Within r2SCAN+rVV10, C12H6Cl4 in C2/c is found to have a volume of the conventional unit cell of 1111 Å³ and a number of formula units Z of 4. Within MACE-MPA-0 (machine-learned potential), CaZnAl6 in P4/mmm, No. 123 is found to have a cell volume V (8 atoms) of 157.3 Å³. Within hybrid DFT (HSE06), Rb2PdF3Cl in Amm2, No. 38 is found to have a unit cell volume of 329.5 Å³ and a number of atoms in the cell of 14. Within DFT-PBE, Ag3BO3 in R-3c, No. 167 is found to have a unit cell volume (hexagonal axes) of 1211 Å³ and a number of atoms in the cell of 84. Ag3Al4 in R-3m, No. 166 was studied in DFT-PBEsol, where its unit cell volume (hexagonal axes, Z = 3) equals 342.3 Å³. Within PBE+D3(BJ), BiSeCl in Pnma is found to have a cell volume V of 328.8 Å³ and a number of atoms in the cell of 12. Within HSE06+D3, (NO2)8(PBrF5)(PF6)7 in Cmm2, No. 35 is found to have a unit cell volume of 2090 Å³ and a number of atoms in the cell of 160. SrMgAuGa in R3m was studied in DFT-PBEsol, where its unit cell volume (hexagonal axes) equals 299.2 Å³ and its number of atoms in the cell equals 12. Ba2ErPO6 in Fm-3m, No. 225 was studied in LDA+U, where its unit cell volume (Z = 4) equals 491.3 Å³. CaZn3Pd2 in Cmmm, No. 65 was studied in DFT-PBE, where its volume of the conventional unit cell (12 atoms) equals 214.4 Å³. Lu2VW2Si4 in P2_1/c, No. 14 was studied in DFT-PBE, where its unit cell volume equals 290.0 Å³ and its number of formula units Z equals 2. Within vdW-DF3-opt2, rock-salt CaTe is found to have a unit cell volume of 253.1 Å³, a number of formula units Z of 4 and a volume per atom of 31.64 Å³.